## Na<sub>3</sub>Co(CO<sub>3</sub>)<sub>2</sub>Cl [Fd-3]
r2SCAN+U results
Na-site V<sub>zz</sub>: -0.39 ×10²¹ V/m²
asymmetry parameter η of the Na EFG tensor: 0.21
absolute value of eQV_zz/h at the sodium nucleus: 0.983 MHz
highest NQR transition frequency for Na: 0.495 MHz
Co-site V<sub>zz</sub>: 9.35 ×10²¹ V/m²
asymmetry parameter η of the Co EFG tensor: 0.00

## TaPt<sub>2</sub>Se<sub>5</sub>Te [Cm]
r2SCAN+D3(BJ) results
near-Fermi-level density of states (DOS, window half-width ≈ 0.4 eV): 0.279 states/eV per atom

## Rb<sub>2</sub>PbMgF<sub>6</sub> [Fm-3m]
r2SCAN results
E(VB) − E(VB−1): 1.58 eV

## BaAl2Si2 [Cmcm], electrons
r2SCAN + SOC results
remark: The undoped crystal's own electrons and holes change the coefficient by 10 μV/K or more up to 10²¹ per cm³ at 300 K, up to 10²¹ at 600 K and up to 10²¹ at 900 K, and the second set's often at heavier doping and lower temperature too. Those values hang on the overlap, and on giving electrons and holes the same relaxation time. r2SCAN can close a real gap
maximum S²σ/τ at 900 K: 1.2 ×10¹⁰ W/(m K² s)

## Fe5Al3 [Cmmm]
r2SCAN + SOC results
magnetization due to electron spin: 1.41 T

## MgSc<sub>3</sub>Hf<sub>2</sub>N<sub>6</sub> [C2/m]
r2SCAN results
Sc 3d PDOS per atom integrated over occupied states: 1.5
band center ε_3d − E<sub>F</sub> of occupied Sc states: -4.11 eV
Hf 5d PDOS per atom integrated over occupied states: 2.1
band center ε_5d − E<sub>F</sub> of occupied Hf states: -4.82 eV
N 2p PDOS per atom integrated over occupied states: 4.3
band center ε_2p − E<sub>F</sub> of occupied N states: -4.30 eV

## 4H-silicon carbide [P6<sub>3</sub>mc], germanium–hydrogen defect pair (Ge<sub>Si</sub>–H<sub>i</sub>)
HSE06 results
net spin moment at charge +1: 0 Bohr magnetons
net spin moment at charge -1: 0 Bohr magnetons

## Cu<sub>2</sub>SiSe<sub>3</sub> [Cmc2<sub>1</sub>]
r2SCAN results
Cu-site V<sub>zz</sub>: 2.58 ×10²¹ V/m²
asymmetry parameter η of the Cu EFG tensor: 0.21
absolute value of eQV_zz/h at the copper nucleus: 13.7 MHz
highest NQR transition frequency for Cu: 6.92 MHz
Si-site V<sub>zz</sub>: -2.98 ×10²¹ V/m²
asymmetry parameter η of the Si EFG tensor: 0.76

## Cs<sub>2</sub>PuI<sub>5</sub>Cl [Cm]
r2SCAN+U results
magnetic moment: 0.00 μ_B/atom

## NbVO<sub>5</sub> [P-1]
mBEEF results
remark: doubtful: it includes the strain energy of another functional's geometry
alloy formation enthalpy from the C2/m parent compounds Nb<sub>2</sub>O<sub>5</sub> and V<sub>2</sub>O<sub>5</sub>: 23.17 meV/atom

## NiInS<sub>2</sub> [Cc]
r2SCAN results
V/N: 20.6 A^3/atom

## Sr<sub>2</sub>MgSbAs [Cmc2<sub>1</sub>]
r2SCAN+rVV10 results
energy above hull (E<sub>hull</sub>): 5 meV/atom
cohesive energy E<sub>c</sub>: 3.52 eV atom⁻¹
ρ<sub>calc</sub>: 4.22 g cm⁻³
formation enthalpy with spin-orbit coupling: -1.204 eV atom⁻¹

## Y<sub>2</sub>Ni<sub>2</sub>Si<sub>3</sub> [Cmcm]
r2SCAN results
CIE 1976 lightness: 76
color coordinate a*: -2
CIELAB b*: 5
colour coordinate C* (CIELAB): 6

## K<sub>2</sub>HgCl<sub>4</sub>·H<sub>2</sub>O [Pbam]
r2SCAN results
rms atomic displacement of potassium per Cartesian direction at 0 K: 0.068 Å
rms atomic displacement of mercury per Cartesian direction at 0 K: 0.048 Å
rms atomic displacement of oxygen per Cartesian direction at 0 K: 0.089 Å
rms atomic displacement of hydrogen per Cartesian direction at 0 K: 0.152 Å
rms atomic displacement of chlorine per Cartesian direction at 0 K: 0.067 Å

## delafossite copper tantalum nitride
r2SCAN + SOC results
magnitude of the valence-band spin splitting: 0.00 meV
coefficient α of the SOC-induced valence-band spin splitting: 0.00 eV Å
spin-orbit-induced spin splitting in the conduction band: 0.00 meV
conduction-band spin-splitting coefficient α: 0.00 eV Å

## α-quartz germanium dioxide, nitrogen–yttrium defect pair (N<sub>O</sub>–Y<sub>Ge</sub>)
HSE06 results
remark: N_O–Y_Ge can rearrange into a lower defect; Y_Ge can rearrange into a lower defect
binding energy of the complex (positive = bound) for n-type limit, E<sub>F</sub> = E<sub>c</sub>: -0.59 eV
binding energy of the complex (positive = bound) for neutral defects: 1.22 eV

## Gd<sub>2</sub>GeO<sub>5</sub> [Pnma]
r2SCAN results
rms atomic displacement of gadolinium per Cartesian direction at 0 K: 0.031 Å
rms atomic displacement of germanium per Cartesian direction at 0 K: 0.034 Å
rms atomic displacement of oxygen per Cartesian direction at 0 K: 0.055 Å

## CdIn2SiO6 [R3], +4.5% uniaxial strain along [0001]
PBEsol results
electron effective mass: 0.18 m_0

## braggite (PdPt<sub>3</sub>S<sub>4</sub>)
r2SCAN results
V/N: 17.2 A^3/atom

## Fe2NbSn [Fm-3m], double counting: fixed, bands: pbesol, kelvin: 600
PBEsol+DMFT at 600 K with a fixed double counting results
relative DMFT spectral weight of the magnetic ions at the poorer gap edge (taken as 0 for no gap or a gap set by a wide band): 0.00 %

## Na<sub>2</sub>CaCeBr<sub>8</sub> [P2/m]
r2SCAN+rVV10 results
Na-site V<sub>zz</sub>: 0.66 ×10²¹ V/m²
asymmetry parameter η of the Na EFG tensor: 0.11
absolute value of eQV_zz/h at the sodium nucleus: 1.66 MHz
highest NQR transition frequency for Na: 0.829 MHz
Ca-site V<sub>zz</sub>: -3.68 ×10²¹ V/m²
asymmetry parameter η of the Ca EFG tensor: 0.31

## Mg2MnVO4 [Pmma]
r2SCAN+U results
rigidity modulus: 105 GPa
elastic modulus: 261 GPa

## CmIn [P4/mmm]
r2SCAN results
interband part of Im ε(ω) at a photon energy of 0.5 eV: 44
interband part of Im ε(ω) at a photon energy of 0.75 eV: 28
interband part of Im ε(ω) at a photon energy of 1 eV: 23
interband part of Im ε(ω) at a photon energy of 1.25 eV: 28
interband part of Im ε(ω) at a photon energy of 1.5 eV: 25
interband part of Im ε(ω) at a photon energy of 2 eV: 20

## ordered BaTe<sub>0.25</sub>Se<sub>0.75</sub> [I4/mmm]
r2SCAN+rVV10 results
ratio of bulk to shear moduli (K/G): 1.72
longitudinal wave velocity: 3.67 km s⁻¹
v<sub>t</sub>: 2.10 km s⁻¹
mean sound speed: 2.33 km s⁻¹
T<sub>D</sub>: 207 K
minimum lattice thermal conductivity κ<sub>min</sub>: 0.39 W m⁻¹ K⁻¹